Computed values

| Crystal | Space group | Theory | Result |
|---|---|---|---|
| LaYPTe | R3m | r2SCAN+rVV10 | energy above hull (E_hull) 94 meV atom⁻¹; E_coh 5.44 eV/atom; electronic density of states at the Fermi level N(EF) 0.56 per eV per atom; bare electronic specific heat coefficient γ 5.28 mJ/(mol K²); volumetric mass density 5.68 g/cm^3; formation energy with SOC -1.786 eV/atom |
| Cu₂Ag₂Au₇ | Imm2 | r2SCAN | energy above hull (E_hull) 84 meV atom⁻¹; E_coh 3.38 eV/atom; electronic density of states at the Fermi level N(EF) 0.26 per eV per atom; bare electronic specific heat coefficient γ 6.8 mJ/(mol K²); volumetric mass density 15.33 g/cm^3; formation energy with SOC 0.026 eV/atom |
| SrMg₄Pd | Pmma | r2SCAN | energy above hull (E_hull) 3 meV atom⁻¹; E_coh 2.44 eV/atom; electronic density of states at the Fermi level N(EF) 0.52 per eV per atom; bare electronic specific heat coefficient γ 7.32 mJ/(mol K²); volumetric mass density 3.23 g/cm^3 |
| UCrB₄ | Pbam | r2SCAN | energy above hull (E_hull) 0.0 meV atom⁻¹; E_coh 6.19 eV/atom; electronic density of states at the Fermi level N(EF) 0.42 per eV per atom; bare electronic specific heat coefficient γ 6.00 mJ/(mol K²); volumetric mass density 9.40 g/cm^3; formation energy with SOC -0.594 eV/atom |
| Zr2TiAu | P42/mmc | r2SCAN | energy above hull (E_hull) 44 meV atom⁻¹; E_coh 5.21 eV/atom; electronic density of states at the Fermi level N(EF) 0.78 per eV per atom; bare electronic specific heat coefficient γ 7.32 mJ/(mol K²); volumetric mass density 9.07 g/cm^3; formation energy with SOC -0.366 eV/atom |
| CeCuNpS4 | P21/m | r2SCAN | energy above hull (E_hull) 58 meV atom⁻¹; E_coh 5.14 eV/atom; electronic density of states at the Fermi level N(EF) 0.31 per eV per atom; bare electronic specific heat coefficient γ 5.11 mJ/(mol K²); volumetric mass density 6.42 g/cm^3; formation energy with SOC -1.678 eV/atom |
| FeIr5Al4 | P4/mmm | r2SCAN | energy above hull (E_hull) 7 meV atom⁻¹; E_coh 6.33 eV/atom; electronic density of states at the Fermi level N(EF) 0.20 per eV per atom; bare electronic specific heat coefficient γ 4.7 mJ/(mol K²); volumetric mass density 13.9 g/cm^3; formation energy with SOC -0.843 eV/atom |
| Sr2YPd3Sb4 | P-4m2 | r2SCAN+rVV10 | energy above hull (E_hull) 97 meV atom⁻¹; E_coh 4.20 eV/atom; electronic density of states at the Fermi level N(EF) 0.50 per eV per atom; bare electronic specific heat coefficient γ 11.8 mJ/(mol K²); volumetric mass density 7.07 g/cm^3; formation energy with SOC -0.918 eV/atom |
| Mg9In4 | I4/m | r2SCAN | energy above hull (E_hull) 21 meV atom⁻¹; E_coh 2.03 eV/atom; electronic density of states at the Fermi level N(EF) 0.37 per eV per atom; bare electronic specific heat coefficient γ 11.2 mJ/(mol K²); volumetric mass density 3.86 g/cm^3 |
| Ag₇Au₃ | C2/m | r2SCAN | energy above hull (E_hull) 0.0 meV atom⁻¹; E_coh 3.10 eV/atom; electronic density of states at the Fermi level N(EF) 0.24 per eV per atom; bare electronic specific heat coefficient γ 5.6 mJ/(mol K²); volumetric mass density 12.9 g/cm^3; formation energy with SOC -0.062 eV/atom |
| Pt₂CuGa | I4/mmm | r2SCAN | energy above hull (E_hull) 0.0 meV atom⁻¹; E_coh 5.04 eV/atom; electronic density of states at the Fermi level N(EF) 0.24 per eV per atom; bare electronic specific heat coefficient γ 2.28 mJ/(mol K²); volumetric mass density 15.6 g/cm^3; formation energy with SOC -0.491 eV/atom |
| Tb₄ZrAl₁₅ | R3̄m | r2SCAN | energy above hull (E_hull) 33 meV atom⁻¹; electronic density of states at the Fermi level N(EF) 0.26 per eV per atom; bare electronic specific heat coefficient γ 12.2 mJ/(mol K²); volumetric mass density 5.02 g/cm^3 |